Simulation summary

We ran r²SCAN on AgAlSiS4 [I-4] and found that its cell volume V (14 atoms) is 299.2 Å³. We ran RPBE on InAl6Sb7 [R3m] and found that its cell volume V (hexagonal axes) is 1344 Å³, its number of atoms in the cell is 42 and its volume per atom is 32.00 Å³. We ran r²SCAN on ferroelectric LiNbO3 [R3c] and found that its unit cell volume (hexagonal axes, Z = 6) is 317.4 Å³. We ran WC on YAg2Zn2 [I4/mmm] and found that its unit cell volume is 187.2 Å³ and its number of atoms in the cell is 10. We ran PET-OMat-S (machine-learned potential) on RbAgS3 [C2/c] and found that its unit cell volume is 579.4 Å³ and its number of formula units Z is 4. When BaRhTeO6 [P312] is calculated with r²SCAN, the unit-cell volume is 138.0 Å³ and the number of formula units Z is 1. When Na2Ga2GeS6 [Fdd2] is calculated with PBE, the unit cell volume is 2169 Å³, the number of formula units Z is 8 and the volume per atom is 24.65 Å³. We ran MACE-MPA-0 (machine-learned potential) on TiRuIr2O8 [Pmmm] and found that its unit cell volume (Z = 1) is 132.3 Å³.